First-principles data

Ac3O4I (P4/mmm, no. 123), at a temperature of 300 K; r2SCAN; third- to second-order force ratio F3/F2 in percent at classical thermal displacements 15; Γ_4ph as a percentage of Γ_total for heat-carrying phonons 15; tunnelling contribution as a percentage of thermal conductivity 3
Ba3Si2As4 (C2/c, no. 15), at a temperature of 300 K; r²SCAN+rVV10; third- to second-order force ratio F3/F2 in percent at classical thermal displacements 20; Γ_4ph as a percentage of Γ_total for heat-carrying phonons 13; tunnelling contribution as a percentage of thermal conductivity 11
GeAsS (Pnna, no. 52), at a temperature of 300 K; r²SCAN+rVV10; third- to second-order force ratio F3/F2 in percent at classical thermal displacements 15; Γ_4ph as a percentage of Γ_total for heat-carrying phonons 9; tunnelling contribution as a percentage of thermal conductivity 2
Bi4O3(BO3)2 (P21/c, no. 14), at a temperature of 300 K; r2SCAN; third- to second-order force ratio F3/F2 in percent at classical thermal displacements 14; Γ_4ph as a percentage of Γ_total for heat-carrying phonons 23; tunnelling contribution as a percentage of thermal conductivity 58
T′-praseodymium cuprate (I4/mmm, no. 139), at a temperature of 300 K; r2SCAN; third- to second-order force ratio F3/F2 in percent at classical thermal displacements 16; Γ_4ph as a percentage of Γ_total for heat-carrying phonons 7; tunnelling contribution as a percentage of thermal conductivity 4
Ba3Zn2P4 (C2/m, no. 12), at a temperature of 300 K; r²SCAN+rVV10; third- to second-order force ratio F3/F2 in percent at classical thermal displacements 21; Γ_4ph as a percentage of Γ_total for heat-carrying phonons 6; tunnelling contribution as a percentage of thermal conductivity 5
Ba3AlO4 (Pnma, no. 62), at a temperature of 300 K; r2SCAN; third- to second-order force ratio F3/F2 in percent at classical thermal displacements 19; Γ_4ph as a percentage of Γ_total for heat-carrying phonons 9; tunnelling contribution as a percentage of thermal conductivity 16
CuCrSnS4 (Imma, no. 74), at a temperature of 600 K; r2SCAN; third- to second-order force ratio F3/F2 in percent at classical thermal displacements 24; Γ_4ph as a percentage of Γ_total for heat-carrying phonons 14; tunnelling contribution as a percentage of thermal conductivity 6
CuAl5Te8 (C2, no. 5), at a temperature of 300 K; r²SCAN+rVV10; third- to second-order force ratio F3/F2 in percent at classical thermal displacements 18; Γ_4ph as a percentage of Γ_total for heat-carrying phonons 9; tunnelling contribution as a percentage of thermal conductivity 1
Mn3PtS8 (R-3m, no. 166), at a temperature of 600 K; r²SCAN+rVV10; third- to second-order force ratio F3/F2 in percent at classical thermal displacements 23; tunnelling contribution as a percentage of thermal conductivity 2
CaZnGe2N4 (I-4, no. 82), at a temperature of 300 K; r2SCAN; third- to second-order force ratio F3/F2 in percent at classical thermal displacements 14; Γ_4ph as a percentage of Γ_total for heat-carrying phonons 6; tunnelling contribution as a percentage of thermal conductivity 2
Na4TlIn3O8 (R-3m, no. 166), at a temperature of 600 K; r2SCAN; third- to second-order force ratio F3/F2 in percent at classical thermal displacements 26; Γ_4ph as a percentage of Γ_total for heat-carrying phonons 12
La2SiO4(CN2) (P21/c, no. 14), at a temperature of 300 K; r2SCAN; third- to second-order force ratio F3/F2 in percent at classical thermal displacements 15; Γ_4ph as a percentage of Γ_total for heat-carrying phonons 14; tunnelling contribution as a percentage of thermal conductivity 35
ordered TiGe0.5Si1.5 (Pmmn, no. 59), at a temperature of 600 K; r2SCAN; third- to second-order force ratio F3/F2 in percent at classical thermal displacements 20; Γ_4ph as a percentage of Γ_total for heat-carrying phonons 12; tunnelling contribution as a percentage of thermal conductivity 4
CuMnO3 (P-1, no. 2), at a temperature of 300 K; r²SCAN+U; third- to second-order force ratio F3/F2 in percent at classical thermal displacements 14; Γ_4ph as a percentage of Γ_total for heat-carrying phonons 6; tunnelling contribution as a percentage of thermal conductivity 2
Cs3Rh2F9 (P63/mmc, no. 194), at a temperature of 300 K; r2SCAN; third- to second-order force ratio F3/F2 in percent at classical thermal displacements 22; Γ_4ph as a percentage of Γ_total for heat-carrying phonons 25; tunnelling contribution as a percentage of thermal conductivity 27
MgTe (magnesium telluride) (R-3m, no. 166), at a temperature of 600 K; r²SCAN+rVV10; third- to second-order force ratio F3/F2 in percent at classical thermal displacements 30; Γ_4ph as a percentage of Γ_total for heat-carrying phonons 22; tunnelling contribution as a percentage of thermal conductivity 2
Ag2GaBO4 (I-4, no. 82), at a temperature of 300 K; r2SCAN; third- to second-order force ratio F3/F2 in percent at classical thermal displacements 16; Γ_4ph as a percentage of Γ_total for heat-carrying phonons 32; tunnelling contribution as a percentage of thermal conductivity 20
SrAl2(P2O7)2 (P-1, no. 2), at a temperature of 600 K; r2SCAN; third- to second-order force ratio F3/F2 in percent at classical thermal displacements 17; Γ_4ph as a percentage of Γ_total for heat-carrying phonons 15; tunnelling contribution as a percentage of thermal conductivity 30
Ca3Al2As4 (C2/c), at 300 K; r2SCAN; third- to second-order force ratio F3/F2 in percent at classical thermal displacements 18; Γ_4ph as a percentage of Γ_total for heat-carrying phonons 20; tunnelling contribution as a percentage of thermal conductivity 12
Sr2MgMoO6 (I4/m), at 300 K; r2SCAN; third- to second-order force ratio F3/F2 in percent at classical thermal displacements 15; Γ_4ph as a percentage of Γ_total for heat-carrying phonons 18; tunnelling contribution as a percentage of thermal conductivity 19
LiZnPO4 (lithium zinc orthophosphate) (Pna21, no. 33), at a temperature of 300 K; r2SCAN; third- to second-order force ratio F3/F2 in percent at classical thermal displacements 14; Γ_4ph as a percentage of Γ_total for heat-carrying phonons 12; tunnelling contribution as a percentage of thermal conductivity 3
ZnSiP (Cm), at 300 K; r²SCAN+rVV10; third- to second-order force ratio F3/F2 in percent at classical thermal displacements 17; Γ_4ph as a percentage of Γ_total for heat-carrying phonons 24; tunnelling contribution as a percentage of thermal conductivity 1
BaMg2Bi2 (P-3m1), at 600 K; r²SCAN+rVV10; third- to second-order force ratio F3/F2 in percent at classical thermal displacements 30; Γ_4ph as a percentage of Γ_total for heat-carrying phonons 28; tunnelling contribution as a percentage of thermal conductivity 2
Cd4TeSeS2 (I-42m, no. 121), at a temperature of 300 K; r²SCAN+rVV10; third- to second-order force ratio F3/F2 in percent at classical thermal displacements 24; Γ_4ph as a percentage of Γ_total for heat-carrying phonons 29; tunnelling contribution as a percentage of thermal conductivity 2
Li4Be3(AsO4)3Cl (P-43n), at 300 K; r2SCAN; third- to second-order force ratio F3/F2 in percent at classical thermal displacements 16; Γ_4ph as a percentage of Γ_total for heat-carrying phonons 6; tunnelling contribution as a percentage of thermal conductivity 4
LaCoSeO6 (P312, no. 149), at a temperature of 300 K; r²SCAN+U; third- to second-order force ratio F3/F2 in percent at classical thermal displacements 12; Γ_4ph as a percentage of Γ_total for heat-carrying phonons 4; tunnelling contribution as a percentage of thermal conductivity 2
double perovskite Sr2CoTeO6, at a temperature of 600 K; r²SCAN+U; third- to second-order force ratio F3/F2 in percent at classical thermal displacements 22; Γ_4ph as a percentage of Γ_total for heat-carrying phonons 23; tunnelling contribution as a percentage of thermal conductivity 34
Mg2Pt3O8 (C2/m), at 600 K; r2SCAN; third- to second-order force ratio F3/F2 in percent at classical thermal displacements 19; Γ_4ph as a percentage of Γ_total for heat-carrying phonons 8; tunnelling contribution as a percentage of thermal conductivity 3
CaCrO(PO4) (C2/c, no. 15), at a temperature of 600 K; r²SCAN+U; third- to second-order force ratio F3/F2 in percent at classical thermal displacements 19; Γ_4ph as a percentage of Γ_total for heat-carrying phonons 26; tunnelling contribution as a percentage of thermal conductivity 33
delta-Ni2Al3 (P-3m1, no. 164), at a temperature of 300 K; r2SCAN; third- to second-order force ratio F3/F2 in percent at classical thermal displacements 15; Γ_4ph as a percentage of Γ_total for heat-carrying phonons 4; tunnelling contribution as a percentage of thermal conductivity 1
Ba2Se3 (Cmc21), at 300 K; r²SCAN+rVV10; third- to second-order force ratio F3/F2 in percent at classical thermal displacements 23; Γ_4ph as a percentage of Γ_total for heat-carrying phonons 15; tunnelling contribution as a percentage of thermal conductivity 28